Simulation summary

1. Mn2Ni8Ga3Al2Si in P4mm: r2SCAN unit cell volume (Z = 1) 187.8 Å³, volume per atom 11.74 Å³
2. HgNa12 in Im-3: r2SCAN unit cell volume (Z = 2) 903.2 Å³
3. AlIn4As4Sb in Cm: PET-MAD-S 1.6+D3(BJ) (machine-learned potential) unit cell volume 563.5 Å³, number of formula units Z 2, volume per atom 28.18 Å³
4. HfZnN2 in I4_1/amd: LDA unit cell volume (Z = 4) 172.2 Å³
5. Pb2Rb3F11 in I4/mmm: r2SCAN unit cell volume 642.2 Å³, number of formula units Z 2, volume per atom 20.07 Å³
6. AlB3O6 in C2: PBE unit cell volume 784.4 Å³, number of formula units Z 4
7. Ga4P3As in P-4m2: SevenNet-l3i5 (machine-learned potential) unit cell volume 171.7 Å³, number of formula units Z 1
8. Mn3C in P6322: r2SCAN unit cell volume (Z = 2) 93.92 Å³